Calculated properties

Calculations on KInI4 (I41/amd) with r2SCAN yield a unit cell volume (Z = 4) of 1266 Å³.